With r2SCAN, harmonic, we obtain for cubic BeCCo2Mo3 (Fd-3m, cubic) a r2SCAN first phonon gap ω_top/ω_bottom (no gap = 1) of 1.03, a zero-point energy (r2SCAN) of 54.8 meV per atom and a vibrational entropy S_vib at 298 K (r2SCAN) of 158.9 J/(mol K).
With r2SCAN+rVV10, harmonic, we obtain for tetragonal Ag2HgSnTe4 (I-4, tetragonal) a r2SCAN first phonon gap ω_top/ω_bottom (no gap = 1) of 1.17, a zero-point energy (r2SCAN) of 17.9 meV per atom and a vibrational entropy S_vib at 298 K (r2SCAN) of 399.2 J/(mol K).
Calculations on double perovskite Ba2NbO6Sc (Fm-3m, cubic) with r2SCAN, harmonic yield a r2SCAN first phonon gap ω_top/ω_bottom (no gap = 1) of 1.06, a zero-point energy (r2SCAN) of 55.7 meV per atom, a vibrational entropy S_vib at 298 K (r2SCAN) of 231 J/(mol K) and an octahedral rotation mode frequency (r2SCAN, negative means imaginary) of 109 cm^-1.
With r2SCAN, harmonic, we obtain for SrZn12 (Fm-3c) a r2SCAN first phonon gap ω_top/ω_bottom (no gap = 1) of 1, a zero-point energy (r2SCAN) of 25.9 meV per atom and a vibrational entropy S_vib at 298 K (r2SCAN) of 481 J/(mol K).
With r2SCAN, harmonic, we obtain for hexagonal InSSc2 (P63/mmc, hexagonal) a r2SCAN first phonon gap ω_top/ω_bottom (no gap = 1) of 1.32, a zero-point energy (r2SCAN) of 36.8 meV per atom and a vibrational entropy S_vib at 298 K (r2SCAN) of 127.2 J/(mol K).
With r2SCAN, harmonic, we obtain for tetragonal B8DyNi2Pa (I4/mmm, tetragonal) a r2SCAN first phonon gap ω_top/ω_bottom (no gap = 1) of 1.13, a zero-point energy (r2SCAN) of 87.4 meV per atom and a vibrational entropy S_vib at 298 K (r2SCAN) of 188 J/(mol K).
Calculations on CsTa28Nb16Bi8 (P4/mmm) (element: Cs) with r2SCAN, harmonic yield a r2SCAN first phonon gap ω_top/ω_bottom (no gap = 1) of 1, a zero-point energy (r2SCAN) of 23.1 meV per atom, a vibrational entropy S_vib at 298 K (r2SCAN) of 2162 J/(mol K), a cesium phonon band centre ωav (r2SCAN) of 40 cm^-1 and a r²SCAN average force constant of cesium of 15 N/m.
With r2SCAN, harmonic, we obtain for Heusler AlHfPd2 (Fm-3m, cubic) a r2SCAN first phonon gap ω_top/ω_bottom (no gap = 1) of 1.54, a zero-point energy (r2SCAN) of 24.9 meV per atom and a vibrational entropy S_vib at 298 K (r2SCAN) of 162.8 J/(mol K).
Calculations on cubic In2LiRu (Fm-3m, cubic) with r2SCAN+rVV10, harmonic yield a r2SCAN first phonon gap ω_top/ω_bottom (no gap = 1) of 1.97, a zero-point energy (r2SCAN) of 33.2 meV per atom and a vibrational entropy S_vib at 298 K (r2SCAN) of 136.0 J/(mol K).
Calculations on Ba4Ti3O10 (Fmm2) with r2SCAN+rVV10, harmonic yield a r2SCAN first phonon gap ω_top/ω_bottom (no gap = 1) of 1.04, a zero-point energy (r2SCAN) of 56.6 meV per atom and a vibrational entropy S_vib at 298 K (r2SCAN) of 379 J/(mol K).
With r2SCAN+rVV10, harmonic, we obtain for Y3GeN2 (P63/mmc) a r2SCAN first phonon gap ω_top/ω_bottom (no gap = 1) of 1.25, a zero-point energy (r2SCAN) of 45.9 meV per atom and a vibrational entropy S_vib at 298 K (r2SCAN) of 160.2 J/(mol K).
Calculations on cubic Ba2HfO6Ti (Fm-3m, cubic) with r2SCAN+rVV10, harmonic yield a r2SCAN first phonon gap ω_top/ω_bottom (no gap = 1) of 1.34, a zero-point energy (r2SCAN) of 56.0 meV per atom and a vibrational entropy S_vib at 298 K (r2SCAN) of 229 J/(mol K).
Calculations on orthorhombic bismuth metasilicate (Bi2SiO5) (Cmc21, orthorhombic) with r2SCAN, harmonic yield a r2SCAN first phonon gap ω_top/ω_bottom (no gap = 1) of 1.27, a zero-point energy (r2SCAN) of 68.2 meV per atom and a vibrational entropy S_vib at 298 K (r2SCAN) of 183.2 J/(mol K).
With r2SCAN+rVV10, harmonic, we obtain for Sr4Cd2As2Se3 (P-3m1) a r2SCAN first phonon gap ω_top/ω_bottom (no gap = 1) of 1, a zero-point energy (r2SCAN) of 22.3 meV per atom and a vibrational entropy S_vib at 298 K (r2SCAN) of 447 J/(mol K).
Calculations on Ba35PtO36 (Amm2) with r2SCAN, harmonic yield a r2SCAN first phonon gap ω_top/ω_bottom (no gap = 1) of 1.03, a zero-point energy (r2SCAN) of 33.5 meV per atom and a vibrational entropy S_vib at 298 K (r2SCAN) of 2426 J/(mol K).
With r2SCAN, harmonic, we obtain for tetragonal Pt5ScSi (P4/mmm, tetragonal) a r2SCAN first phonon gap ω_top/ω_bottom (no gap = 1) of 1.09, a zero-point energy (r2SCAN) of 31.0 meV per atom and a vibrational entropy S_vib at 298 K (r2SCAN) of 240.8 J/(mol K).